| Compound | Space group | Theory | Remark | Result |
|---|---|---|---|---|
| SrZnNiO3 | Cmcm | r2SCAN+U | - | volume of the conventional unit cell 296.2 Å³; number of formula units Z 4 |
| HfNbTa$_2$Ge$_2$ | Cmcm | BEEF-vdW | - | unit cell volume (24 atoms) 432.8 Å³ |
| KCuZrSe$_3$ | Cmcm | r2SCAN | - | volume of the conventional unit cell 584.2 Å³; number of atoms in the cell 24; volume per atom 24.34 Å³ |
| CdGe$_2$I$_6$ | P$\bar{3}$m1 | rev-vdW-DF2 | - | unit cell volume 323.2 Å³; number of formula units Z 1 |
| CuPt-ordered In$_{0.5}$Ga$_{0.5}$P | R3m | r2SCAN | - | cell volume V (hexagonal axes, 12 atoms) 275.8 Å³ |
| ZrNbTe$_4$ | C2/m | r2SCAN | - | cell volume V (Z = 2) 363.0 Å³ |
| MgNiH$_2$ | P4/mmm | PET-OMAD-S (machine-learned potential) | - | unit cell volume 33.40 Å³; number of atoms in the cell 4 |
| Ca2PbCl6 | P-3m1 | SevenNet-0 (machine-learned potential) | - | cell volume V 242.0 Å³; number of atoms in the cell 9 |
| Ir7Pt | Cmmm | PET-OMAD-S (machine-learned potential) | - | volume of the conventional unit cell (Z = 2) 226.2 Å³ |
| Ga$_3$Al$_5$N$_8$ | P3m1 | PBEsol | - | conventional cell volume 173.0 Å³; number of formula units Z 1 |
| Y$_2$Ni$_2$S$_5$ | P3 | r2SCAN+rVV10 | - | volume of the conventional unit cell (Z = 8) 1470 Å³ |
| rubidium hexafluorohafnate | P$\bar{3}$m1 | PBE | - | cell volume (Z = 1) 165.4 Å³ |
| PdGe$_2$TeS$_4$Se | P1 | r2SCAN+D3(BJ) | - | volume of the unit cell (9 atoms) 192.4 Å³; volume per atom 21.38 Å³ |
| InMnCl$_3$ | R3m | PBEsol | not the ground state | unit cell volume (hexagonal axes) 367.7 Å³; number of atoms in the cell 15 |
| RuNi | R$\bar{3}$m | PET-OMAD-S (machine-learned potential) | - | unit cell volume (hexagonal axes) 72.27 Å³; number of atoms in the cell 6 |
| Mg2Hg2STe3 | Pmm2 | LDA | - | volume of the conventional unit cell (8 atoms) 243.6 Å³; volume per atom 30.45 Å³ |
| SnSbTe$_3$ | R3m | r2SCAN | - | unit-cell volume (hexagonal axes, Z = 3) 501.0 Å³ |
| ZrTaV$_2$N$_4$ | R$\bar{3}$m | PET-OMAD-S (machine-learned potential) | - | cell volume V (hexagonal axes, Z = 3) 234.8 Å³ |
| In5NP2As2 | R3m | AM05 | - | cell volume (hexagonal axes) 749.9 Å³; number of formula units Z 3; volume per atom 25.00 Å³ |
| FeOCl$_2$ | Immm | r2SCAN+U+rVV10 | - | cell volume 301.6 Å³; number of formula units Z 4 |
| quadruple perovskite SrCu$_3$Ru$_4$O$_{12}$ | - | LAK | doubtful | volume of the conventional unit cell (40 atoms) 431.6 Å³; volume per atom 10.79 Å³ |
| BaRhZn2 | R-3m | MACE-MPA-0 (machine-learned potential) | - | unit cell volume (hexagonal axes, 12 atoms) 290.8 Å³ |
| silver | - | PET-OMat-S (machine-learned potential) | - | unit cell volume (4 atoms) 71.45 Å³ |
| Cs$_2$NaTiCl$_6$ | Fm$\bar{3}$m | r2SCAN | - | conventional cell volume (40 atoms) 1126 Å³ |